Within MS-PBEl, the (112̄0) KInSbH surface (R3m) (thickness t = 6.8 Å) (remark: doubtful: it includes the strain energy of another functional's geometry) is found to have a surface formation energy of 0.35 J/m2.